First-principles data

## Br3 I1 Mn2 [P-3m1, #164]
r2SCAN+U+rVV10 results
theoretical layer band gap: 3.10 eV
theoretical layer least direct gap within one spin: 3.93 eV
theoretical layer band gap with spin-orbit coupling: 2.90 eV

## S1 Se2 Sr6 Te3 [C2/m, #12]
r2SCAN+rVV10 results
bulk over shear modulus: 1.54
longitudinal sound speed: 4.13 km/s
transverse sound speed: 2.43 km/s
mean sound speed: 2.70 km/s
Debye temperature: 250 K
minimum lattice thermal conductivity: 0.49 W/(m K)

## In5 Sr3 [Cmcm, #63]
r2SCAN with spin–orbit coupling results
remark: The undoped crystal's own electrons and holes change the coefficient by 10 μV/K or more up to 10²¹ per cm³ at 300 K, up to 10²¹ at 600 K and up to 10²¹ at 900 K, and the second set's often at heavier doping and lower temperature too. Those values hang on the overlap, and on giving electrons and holes the same relaxation time. r2SCAN can close a real gap. HSE06 gives these bands no gap
undoped conductivity over relaxation time (c, 300 K): 85 ×10¹⁸ per Ω m s
undoped conductivity over relaxation time (c, 600 K): 83 ×10¹⁸ per Ω m s
undoped conductivity over relaxation time (c, 900 K): 82 ×10¹⁸ per Ω m s

## H4 K1 Pd2 Rb3 [Amm2, #38], -1.6% uniaxial strain parallel to [010]
MACE-MPA-0 (machine-learned potential) results
lowest optical phonon at the zone centre (negative if imaginary): 42.55 cm⁻¹

## Ga4P3Sb [I-42m], (100) surface, 14.0 Å film
HSE06 results
remark: doubtful: it includes the strain energy of another functional's geometry
surface energy: 1.30 J/m²

## Ca1 Rh1 Sn1 [P-62m, #189]
r²SCAN results
interband ε2 (3 eV): 8.9
interband ε2 (5 eV): 5.0

## NaC6 [P6/mmm]
r2SCAN+rVV10 results
shear modulus: 94 GPa
Young's modulus: 228 GPa

## Bi2 Co1 O5 [C2/c, #15]
r2SCAN+U results
field gradient Vzz (Co): -12.9 ×10²¹ V/m²
field gradient's asymmetry (Co): 0.73
quadrupole coupling size (Co): 131 MHz
highest NQR line (Co): 26.5 MHz

## Al2 Cr1 Ti3 [Cmmm, #65]
r²SCAN results
states at the Fermi level: 0.28 per eV per atom

## ZrVMo2N4 [P-1]
PBEsol results
formation energy: -0.97 eV per atom

## P-1 Te$_3$SeO$_8$(001)/Pna2$_1$ ZnSiN$_2$(100) junction
r2SCAN+rVV10 results
work of separation: 1.13 J/m²
shortest distance across: 1.67 Å
interface dipole: -1.27 eV

## Imm2 Cu$_2$SnTe$_3$(121)/C2/c SrGa$_4$O$_7$(100) junction
r2SCAN+rVV10 results
remark: this method failed a lab check: work of separation
work of separation: 0.93 J/m²

## Sr7Zr(BO3)6 [R-3], interstitial O, in the growth that favours it most
r2SCAN with HSE06 band edges results
remark: further charges may be stable
formation energy with Fermi level in mid gap: 1.30 eV

## Al1 In1 N2 [I-42d, #122], interstitial H atom ($\mathrm{H_{i}}$), at the chemical potential limit most favorable to the defect
r2SCAN with HSE06 band edges results
formation energy with Fermi level in mid gap: 0.76 eV

## PdSbTe [P213]
r²SCAN results
resistivity rise at 300 K: 0.35 % per K
resistivity at 77 K: 5.6 μΩ cm
resistivity of 8nm wire along best of three axes at 300 K: 62 μΩ cm
current weighted mean free path at 300 K: 8.0 nm
Drude lifetime at 300 K: 12 fs
electronic thermal conductivity by Wiedemann Franz at 300 K: 25 W/(m K)

## Mo1 Na1 O6 Sc1 Sr1(010) [Pc, #7]
r²SCAN results
surface energy: 1.14 J/m²

## K2GeF6 [P63mc], (10-10) surface, ending in half a plane of K over F
r²SCAN results
tensile surface stress averaged over directions: -0.3 N/m

## bismuth orthoborate [P2$_1$/c, #14], B-site Be ($\mathrm{Be_{B}}$)
r2SCAN with HSE06 band edges results
remark: further charges may be stable
transition level above valence band (0/-1): 0.39 eV
transition level below conduction band (0/-1): 4.04 eV

## γ-GaSe [R3m], +2% uniaxial strain along [1-100]
rVV10 results
lowest optical phonon at the zone centre (negative if imaginary): 54.00 cm⁻¹

## Hf1 Ni2 Pd1 Si4 [Pm, #6]
mBEEF results
density of states within about 0.2 eV of the Fermi level: 0.413 states/eV per atom

## C$_4$H$_{16}$As$_2$N$_2$O$_8$ [P2$_1$/c, #14]
HSE06 results
theoretical band gap: 6.43 eV

## Ag1 Cs4 Cu1 P2 [C2/m, #12]
r2SCAN+rVV10 results
formation energy: -0.43 eV per atom

## F5 Sr1 W1 [C2/c, #15]
r2SCAN+U results
electron density of states mass: 0.63 m_e
effective density of conduction states at 300 K: 1.2e+19 per cm³
distance to the next conduction band of its spin: 0.91 eV
hole density of states mass: 24 m_e
effective density of valence states at 300 K: 2.9e+21 per cm³
distance to the next valence band of its spin: 0.23 eV

## Mg1 Pb2 Se4 Sn1 [P2/m, #10], uniaxial ε_[010] = +2.25%, ε$_⊥$ = 0
PBEsol results
remark: doubtful: the gap is so narrow that the bands may be crossed or inverted
theoretical smallest direct gap: 0.018 eV

## B2AsN [P-4m2]
r²SCAN results
volume: 9.5 Å³ per atom

## LaAgMgTe3 [P21/m]
r2SCAN+rVV10 shifted to the HSE06 gap results
refractive index at long wavelengths: 3.08
electronic permittivity: 9.52
refractive index at 589 nm: 3.72
birefringence at long wavelengths: 0.110
birefringence at 589 nm: 0.163
onset of direct absorption at 1 per μm: 1.30 eV

## NaCl-type scandium antimonide, Sb-121 Moessbauer spectrometry
r2SCAN+rVV10 results
isomer shift against InSb (Sb): 1.30 mm/s
quadrupole coupling (Sb): 0.00 mm/s

## Hf1 Se4 Ta1 [C2/m, #12]
r2SCAN+rVV10 results
net magnetic moment: 0.00 μB per atom

## Al3 In1 Sb4 [P3m1, #156], (11-20) in-plane biaxial strain of +2%
PBEsol results
lowest optical phonon at the zone centre (negative if imaginary): 32.38 cm⁻¹

## As1 Rh1 Sc1 [P-62m, #189]
r²SCAN results
resistivity times mean free path along worst axis: 25.3 ×10⁻¹⁶ Ω m²

## calcium monophosphide [P-62m, #189], P-site C ($\mathrm{C_{P}}$), atomic position 2e: 0, 0, 0.3
r2SCAN with HSE06 band edges results
zero phonon line (hole capture at charge -1): 0.79 eV
relaxation energy (hole capture at charge -1): 0.34 eV
mean phonon energy (hole capture at charge -1): 39 meV
lower bound on the Huang Rhys factor (hole capture at charge -1): 8.6
classical barrier to nonradiative capture (hole capture at charge -1): 0.15 eV
emission peak if radiative (hole capture at charge -1): 0.46 eV

## Ba2 Ga4 Pt1 Zn3 [P-4m2, #115]
r²SCAN results
plasma frequency: 4.62 eV
rms Fermi velocity: 6.55 ×10⁵ m/s
resistivity times mean free path: 16.0 ×10⁻¹⁶ Ω m²
lowest plasma frequency: 3.11 eV
highest plasma frequency: 5.22 eV
resistivity times mean free path along best axis: 12.6 ×10⁻¹⁶ Ω m²